DFT results

DFT (r2SCAN) gives NbRuZr2 (P4/mmm) a distance to the convex hull of 80 meV per atom, a cohesive energy (E_coh) of 6.31 eV per atom, a density of states at the Fermi level of 0.90 per eV per atom, an unrenormalised electronic heat capacity coefficient of 8.52 mJ/(mol K²) and a calculated density of 8.29 g cm⁻³. DFT (r2SCAN) predicts that Al3Au2NiZr3 (P-62m) has a distance to the convex hull of 0.0 meV per atom, a cohesive energy (E_coh) of 5.09 eV per atom, a density of states at the Fermi level of 0.35 per eV per atom, an unrenormalised electronic heat capacity coefficient of 7.38 mJ/(mol K²), a calculated density of 8.44 g cm⁻³ and a heat of formation with spin-orbit effects included of -0.754 eV per atom. DFT (r2SCAN) gives BaInMgPt2 (I-4m2) a distance to the convex hull of 27 meV per atom, a cohesive energy (E_coh) of 4.33 eV per atom, a density of states at the Fermi level of 0.46 per eV per atom, an unrenormalised electronic heat capacity coefficient of 5.40 mJ/(mol K²), a calculated density of 9.45 g cm⁻³ and a heat of formation with spin-orbit effects included of -0.800 eV per atom. DFT (r2SCAN) gives AsFeZr (Pnma) a distance to the convex hull of 117 meV per atom, a cohesive energy (E_coh) of 5.18 eV per atom, a density of states at the Fermi level of 0.34 per eV per atom, an unrenormalised electronic heat capacity coefficient of 2.43 mJ/(mol K²) and a calculated density of 7.67 g cm⁻³. DFT (r2SCAN) predicts that La2Pt3AgGa4 (P-4m2) has a distance to the convex hull of 18 meV per atom, a cohesive energy (E_coh) of 4.85 eV per atom, a density of states at the Fermi level of 0.59 per eV per atom, an unrenormalised electronic heat capacity coefficient of 13.9 mJ/(mol K²), a calculated density of 10.44 g cm⁻³ and a heat of formation with spin-orbit effects included of -0.924 eV per atom. DFT (r2SCAN) predicts that ZrRu4Ga3 (R-3m) has a distance to the convex hull of 10 meV per atom, a cohesive energy (E_coh) of 5.41 eV per atom, a density of states at the Fermi level of 0.70 per eV per atom, an unrenormalised electronic heat capacity coefficient of 13.28 mJ/(mol K²) and a calculated density of 10.14 g cm⁻³. r²SCAN+rVV10 predicts that CuNb2Se6 (C2/m) has a distance to the convex hull of 57 meV per atom, a cohesive energy (E_coh) of 4.47 eV per atom, a density of states at the Fermi level of 0.43 per eV per atom, an unrenormalised electronic heat capacity coefficient of 9.09 mJ/(mol K²) and a calculated density of 6.03 g cm⁻³. DFT (r2SCAN) predicts that BaGa2MgZn (I-4m2) has a distance to the convex hull of 31 meV per atom, a cohesive energy (E_coh) of 2.55 eV per atom, a density of states at the Fermi level of 0.39 per eV per atom, an unrenormalised electronic heat capacity coefficient of 4.65 mJ/(mol K²) and a calculated density of 5.14 g cm⁻³. r²SCAN+U predicts that LiPu4F10 (P-1) has a distance to the convex hull of 109 meV per atom, a density of states at the Fermi level of 0.75 per eV per atom, an unrenormalised electronic heat capacity coefficient of 26.4 mJ/(mol K²), a calculated density of 8.19 g cm⁻³ and a density of states at the Fermi level with spin-orbit coupling of 0.86 per eV per atom. DFT (r2SCAN) predicts that ordered Mg1.5Zn0.5In (P4/mmm) has a distance to the convex hull of 37 meV per atom, a cohesive energy (E_coh) of 2.00 eV per atom, a density of states at the Fermi level of 0.36 per eV per atom, an unrenormalised electronic heat capacity coefficient of 2.52 mJ/(mol K²) and a calculated density of 4.86 g cm⁻³. DFT (r2SCAN) gives SiSnSr (C2/m) a distance to the convex hull of 56 meV per atom, a cohesive energy (E_coh) of 3.71 eV per atom, a density of states at the Fermi level of 0.14 per eV per atom, an unrenormalised electronic heat capacity coefficient of 0.99 mJ/(mol K²), a calculated density of 4.49 g cm⁻³ and a heat of formation with spin-orbit effects included of -0.473 eV per atom. DFT (r2SCAN) predicts that Al2CNiZr3 (Fd-3m) has a distance to the convex hull of 0.0 meV per atom, a cohesive energy (E_coh) of 5.98 eV per atom, a density of states at the Fermi level of 0.46 per eV per atom, an unrenormalised electronic heat capacity coefficient of 7.63 mJ/(mol K²) and a calculated density of 5.95 g cm⁻³. r²SCAN+rVV10 gives AgBr6O2Os2 (Cm) a distance to the convex hull of 0.0 meV per atom, a cohesive energy (E_coh) of 3.71 eV per atom, a density of states at the Fermi level of 0.49 per eV per atom, an unrenormalised electronic heat capacity coefficient of 12.6 mJ/(mol K²), a calculated density of 6.63 g cm⁻³ and a heat of formation with spin-orbit effects included of -0.540 eV per atom. DFT (r2SCAN) gives AgCu3 (P63/mmc) a distance to the convex hull of 102 meV per atom, a cohesive energy (E_coh) of 3.54 eV per atom, a density of states at the Fermi level of 0.32 per eV per atom, an unrenormalised electronic heat capacity coefficient of 3.00 mJ/(mol K²) and a calculated density of 9.57 g cm⁻³. DFT (r2SCAN) predicts that As2CaLaRh2 (Imm2) has a distance to the convex hull of 24 meV per atom, a cohesive energy (E_coh) of 4.90 eV per atom, a density of states at the Fermi level of 0.56 per eV per atom, an unrenormalised electronic heat capacity coefficient of 7.86 mJ/(mol K²) and a calculated density of 6.89 g cm⁻³. DFT (r2SCAN) predicts that Ni4Si2Zr (P42/mnm) has a distance to the convex hull of 45 meV per atom, a cohesive energy (E_coh) of 5.47 eV per atom, a density of states at the Fermi level of 0.70 per eV per atom, an unrenormalised electronic heat capacity coefficient of 11.55 mJ/(mol K²) and a calculated density of 7.27 g cm⁻³. DFT (r2SCAN) gives BiGa2Y6 (Immm) a distance to the convex hull of 63 meV per atom, a cohesive energy (E_coh) of 4.20 eV per atom, a density of states at the Fermi level of 0.62 per eV per atom, an unrenormalised electronic heat capacity coefficient of 13.05 mJ/(mol K²), a calculated density of 5.80 g cm⁻³ and a heat of formation with spin-orbit effects included of -0.562 eV per atom. DFT (r2SCAN) predicts that HfZr2 (Pnma) has a distance to the convex hull of 40 meV per atom, a cohesive energy (E_coh) of 5.90 eV per atom, a density of states at the Fermi level of 0.71 per eV per atom, an unrenormalised electronic heat capacity coefficient of 5.04 mJ/(mol K²), a calculated density of 8.64 g cm⁻³ and a heat of formation with spin-orbit effects included of 0.008 eV per atom. DFT (r2SCAN) predicts that AlIn4Mg3Sr2 (P-4m2) has a distance to the convex hull of 46 meV per atom, a cohesive energy (E_coh) of 2.53 eV per atom, a density of states at the Fermi level of 0.35 per eV per atom, an unrenormalised electronic heat capacity coefficient of 8.2 mJ/(mol K²) and a calculated density of 4.51 g cm⁻³. r²SCAN+rVV10 predicts that Nd4PmSe8Tm3 (R-3m) has a distance to the convex hull of 7 meV per atom, a density of states at the Fermi level of 0.44 per eV per atom, an unrenormalised electronic heat capacity coefficient of 16.6 mJ/(mol K²) and a calculated density of 7.83 g cm⁻³. r²SCAN+rVV10 predicts that AlBa6Sb2 (P-62m) has a distance to the convex hull of 28 meV per atom, a cohesive energy (E_coh) of 3.30 eV per atom, a density of states at the Fermi level of 0.58 per eV per atom, an unrenormalised electronic heat capacity coefficient of 12.33 mJ/(mol K²), a calculated density of 4.76 g cm⁻³ and a heat of formation with spin-orbit effects included of -0.782 eV per atom. DFT (r2SCAN) gives B6Mg2Ru (Pbam) a distance to the convex hull of 0.0 meV per atom, a cohesive energy (E_coh) of 5.48 eV per atom, a density of states at the Fermi level of 0.24 per eV per atom, an unrenormalised electronic heat capacity coefficient of 5.04 mJ/(mol K²) and a calculated density of 4.24 g cm⁻³. DFT (r2SCAN) gives BCoTa (P21/m) a distance to the convex hull of 20 meV per atom, a cohesive energy (E_coh) of 6.89 eV per atom, a density of states at the Fermi level of 0.36 per eV per atom, an unrenormalised electronic heat capacity coefficient of 2.58 mJ/(mol K²), a calculated density of 12.84 g cm⁻³ and a heat of formation with spin-orbit effects included of -0.596 eV per atom. DFT (r2SCAN) gives Ni3RhSc2Si4 (P-4m2) a distance to the convex hull of 0.0 meV per atom, a cohesive energy (E_coh) of 5.49 eV per atom, a density of states at the Fermi level of 0.40 per eV per atom, an unrenormalised electronic heat capacity coefficient of 9.4 mJ/(mol K²) and a calculated density of 5.72 g cm⁻³.